First-principles data

ordered Zr0.5Ti0.5Se2 (space group P2/m, No. 10) by r²SCAN+rVV10 → L* 69, a* value 4, colour coordinate b* 17, chroma in the CIE L*a*b* colour space 18
PbBOF3 (space group P2_1/c, No. 14) by r²SCAN+rVV10 → principal component of the electric field gradient at the oxygen site 8.73 ×10²¹ V/m², O-site field-gradient asymmetry parameter 0.87, size of the O NMR quadrupolar coupling CQ 5.40 MHz, max. NQR freq. (O) 1.46 MHz
ZnGa3ON3 (space group P1, No. 1), V_O, site at 0.48 0.48 0.7, multiplicity 1, Wyckoff letter a by r²SCAN with HSE06 band edges (remark: further charges may be stable) → transition level ε(2+/0) measured from the VBM 0.90 eV, transition level ε(2+/0) measured down from the CBM 1.71 eV
monocalcium aluminate (CaAl2O4) (space group P2_1/m, No. 11), (010) face, film thickness 3.8 Å by hybrid DFT (HSE06) → valence band maximum below the vacuum level 6.37 eV
Li9NSe3 (space group Pm-3m, No. 221), lattice fixed to that of Li9NS3 by DFT (r2SCAN) → theoretical minimum direct band gap 2.697 eV
MgInAlS4 (space group I-4, No. 82) by DFT (r2SCAN) → phonon free energy at 50 K 45 meV/atom, phonon free energy at 100 K 42 meV/atom, phonon free energy at 200 K 27 meV/atom, phonon free energy at 298 K 3 meV/atom, phonon free energy at 600 K -110 meV/atom, phonon free energy at 1000 K -319 meV/atom
manganese distannide (MnSn2) (space group P4/mmm, No. 123) by DFT (LDA) (remark: not the ground state) → DOS within ~0.2 eV of EF 0.798 states/eV per atom, avg. Fermi velocity vF 4.781 10⁵ m/s, spin polarisation near the Fermi level -25.40 %, largest local spin magnetic moment μ_spin 3.290 Bohr magnetons; vs experimental value: MnSn2 (tetragonal, I4/mcm): ordered moment = 2.3 μB (for Mn, neutron diffraction)
BeSnN2 (space group Pna2_1, No. 33) by DFT (r2SCAN) → elastic modulus c44 99.9 GPa, elastic modulus c55 88.4 GPa, elastic modulus c66 106 GPa